SnK2Si3O9 in R3, No. 146; DFT-r2SCAN; nearest neighbours (Si–O): 1.61 Å; nearest neighbours (Sn–O): 2.05 Å; nearest neighbours (K–O): 2.71 Å
Fe7O20P4 in P-1, No. 2; r2SCAN+U shifted to the HSE06 gap; calculated onset above band gap: 0.00 eV; onset of direct absorption at 10 per μm: 1.69 eV; efficiency of an ideal solar cell 0.5 μm thick by direct absorption: 23.4 %